DFT results

r2SCAN meta-GGA run on La₈O₈Te₃Se (space group P4/mmm), T/K = 300 finished: 50% thermal conductivity accumulation frequency = 72 1/cm, 90% thermal conductivity accumulation frequency = 339 1/cm
r2SCAN meta-GGA run on Sc₈Ni₂Zn (space group C2/m) finished: elastic modulus c11 = 99.1 GPa, elastic modulus c12 = 40.6 GPa, elastic modulus c13 = 52.6 GPa, elastic modulus c22 = 116 GPa, elastic modulus c23 = 51.5 GPa, elastic modulus c33 = 87.0 GPa
r2SCAN meta-GGA run on ZrIrIn₅ (space group P4/mmm) finished: unscreened Drude ħω_p = 5.04 eV, unscreened plasma energy (minimum over polarisation directions) = 3.79 eV, energy of the lowest-lying plasmon = 12.81 eV, total solar absorptance of an opaque surface = 43 %, daylight transmittance of a 10 nm film = 23 %, bandwidth of hyperbolic dispersion = 0.00 eV
r2SCAN meta-GGA run on HfNb3C4 (space group Pm-3m) finished: G = 213 GPa, tensile modulus = 514 GPa
r2SCAN meta-GGA run on La₃AlCrS₇(101̄) (space group P2₁), S-terminated, with S and La beneath finished: unoccupied surface-state position below the conduction band edge = 0.14 eV, scalar surface stress ½ Tr f (positive if tensile) = 1.6 N/m
HSE06 hybrid DFT run on MnAlBr₆ (space group C2/m) finished: computed energy band gap = 1.0 eV
r2SCAN meta-GGA run on YCu₄ZnGa₂ (space group R3̄m) finished: ε′(633 nm) = -13, dielectric loss factor ε″ at 633 nm wavelength = 9.6
r²SCAN+U run on V₂O₃F (space group Amm2), T/K = 300 finished: κ_lat = 17 W/m-K, lattice thermal conductivity κ_pure of isotopically pure material = 17 W/m-K, phonon thermal conductivity for a grain size of 100 nm = 12 W/m-K, thermal diffusivity of the lattice = 5.7 mm²/s, volumetric heat capacity at constant volume = 3.00 MJ/(m³ K), heat-capacity-weighted anharmonic linewidth-to-frequency ratio in percent = 1.2
MGGAC run on Cu2SnSb (space group P-6m2) finished: D(E) averaged from about 0.4 eV below to about 0.4 eV above E_F = 0.357 states/eV per atom
r2SCAN meta-GGA run on CuInZrS₃ (space group P2₁/m) finished: V/N = 22 Å³ per atom
r2SCAN meta-GGA run on GaPSeS₃ (space group P1) finished: electronic band gap at the r2SCAN level without SOC = 2.46 eV
HSE06 hybrid DFT run on Ag₃AuSeS (space group I2₁3), erbium substituting for silver, on the 12b lattice site at 0.86, 0, 0.25 (remark: further charges may be stable; 4f levels left out) finished: transition level ε(2+/+) measured from the VBM = 0.98 eV, transition level ε(2+/+) measured down from the CBM = 0.03 eV, transition level ε(+/0) measured from the VBM = 1.00 eV, donor ionization energy (+/0) = 0.00 eV
PBEsol+DMFT run on ZrNbTe4 (space group C2/m), neutral Zr vacancy, 36-atom cell finished: maximum long-time d-shell magnetic moment in the paramagnetic phase = 0.231 Bohr magnetons, largest instantaneous d-shell magnetic moment = 1.772 Bohr magnetons
HSE06 hybrid DFT run on Sn₂Te₅ (space group C2/m) finished: V/N = 37 Å³ per atom
AMSET without the carriers' screening of phonons (r²SCAN's bands fitted to HSE06's, with spin-orbit coupling) run on AgInTe2 (space group I-42d) finished: relative contribution of polar optical phonons to hole scattering in the pure crystal at 300 K = 93 %, best-to-worst-axis S²σ ratio at 300 K from AMSET, at the hole concentration that maximises the best-axis S²σ = 1.1, maximum p-type power factor along the best axis at 300 K from AMSET = 10.5 μW/(cm K²), hole conductivity σ_p from AMSET (10¹⁹ holes/cm³, 300 K) = 110 S/cm, hole drift mobility μ computed using AMSET at a carrier density of 10¹⁹ cm⁻³ and 300 K = 69 cm²/(V s)
r²SCAN and r²SCAN+rVV10 run on Ba₃Sb₂P (space group P6̄2m) finished: highest linear electro-optical (Pockels) coefficient = 1.75 pm/V, maximum n³r = 30.4 pm/V, maximum electro-optic figure of merit n³r/ε (ε along the field) = 2.90 pm/V